DFT results

anisotropic Eliashberg theory in r²SCAN predicts that BaPd5 (P6/mmm) has a Tc (anisotropic Eliashberg, r2SCAN, any SOC correction included) of 0.2 K. anisotropic Eliashberg theory in r²SCAN gives Ti5C4H (P3m1) a Tc (anisotropic Eliashberg, r2SCAN, any SOC correction included) of 0.0 K. anisotropic Eliashberg theory in r²SCAN gives Ti3AlC4 (Pm-3m) a Tc (anisotropic Eliashberg, r2SCAN, any SOC correction included) of 1.1 K. anisotropic Eliashberg theory in r²SCAN gives delta-NiIn a Tc (anisotropic Eliashberg, r2SCAN, any SOC correction included) of 0.4 K. anisotropic Eliashberg theory in r²SCAN gives Sc3Mg2Pd3 (P4mm) (spin-orbit: if heavy) a Tc (anisotropic Eliashberg, r2SCAN, any SOC correction included) of 0.0 K.